## Rb2TlPo6 (space group Immm)
r2SCAN+rVV10, for the best-conducting or the mean polarisation results
lowest plasmon resonance energy (max-conductivity or avg. polarization): 4.77 eV

## BaHg intermetallic (space group Pm-3m)
r2SCAN+rVV10, for the best-conducting or the mean polarisation results
lowest plasmon resonance energy (max-conductivity or avg. polarization): 3.73 eV

## Sr2CaGa6 (space group P6/mmm)
r2SCAN, for the best-conducting or the mean polarisation results
remark: above a zero of ε1 at 1.39 eV that is too damped to count
lowest plasmon resonance energy (max-conductivity or avg. polarization): 12.05 eV

## strontium mercury telluride Sr3Hg11Te2 (space group R-3m), wavelength: 633, thickness: 10
r2SCAN+rVV10, for the best-conducting or the mean polarisation results
lowest plasmon resonance energy (max-conductivity or avg. polarization): 9.52 eV

## Li3Pb4 intermetallic (space group P4/mmm)
r2SCAN, for the best-conducting or the mean polarisation results
lowest plasmon resonance energy (max-conductivity or avg. polarization): 4.10 eV

## Mg3Hg2In intermetallic (space group Pmma)
r2SCAN, for the best-conducting or the mean polarisation results
lowest plasmon resonance energy (max-conductivity or avg. polarization): 10.24 eV

## KNi2In9 intermetallic (space group P6/mmm)
r2SCAN, for the best-conducting or the mean polarisation results
lowest plasmon resonance energy (max-conductivity or avg. polarization): 11.57 eV

## MgPdCd intermetallic (space group P4/nmm), wavelength: 800, thickness: 10
PBEsol, for the best-conducting or the mean polarisation results
lowest plasmon resonance energy (max-conductivity or avg. polarization): 7.95 eV

## Nb3Pd intermetallic (space group Pm-3n)
r2SCAN, for the best-conducting or the mean polarisation results
remark: above a zero of ε1 at 0.31 eV that is too damped to count
lowest plasmon resonance energy (max-conductivity or avg. polarization): 9.98 eV

## Li6HgBi (space group P-6m2)
r2SCAN+rVV10, for the best-conducting or the mean polarisation results
remark: above a zero of ε1 at 1.92 eV that is too damped to count
lowest plasmon resonance energy (max-conductivity or avg. polarization): 10.80 eV

## Na2SbBr4 (space group I4/mmm), wavelength: 633, thickness: 10
PBE, for the best-conducting or the mean polarisation results
lowest plasmon resonance energy (max-conductivity or avg. polarization): 2.31 eV

## Mg2Pt2Sn intermetallic (space group P3m1)
r2SCAN, for the best-conducting or the mean polarisation results
remark: above a zero of ε1 at 2.18 eV that is too damped to count
lowest plasmon resonance energy (max-conductivity or avg. polarization): 14.74 eV

## CuAl2 (space group Pnma), wavelength: 633, thickness: 10
r2SCAN, for the best-conducting or the mean polarisation results
lowest plasmon resonance energy (max-conductivity or avg. polarization): 17.25 eV

## NaPdGa intermetallic (space group Pnma)
r2SCAN, for the best-conducting or the mean polarisation results
lowest plasmon resonance energy (max-conductivity or avg. polarization): 7.52 eV

## TiMoRe2 intermetallic (space group Fm-3m)
r2SCAN, for the best-conducting or the mean polarisation results
lowest plasmon resonance energy (max-conductivity or avg. polarization): 13.13 eV

## yttrium iridium phosphide YIrP (space group I4_1md)
r2SCAN, for the best-conducting or the mean polarisation results
lowest plasmon resonance energy (max-conductivity or avg. polarization): 18.46 eV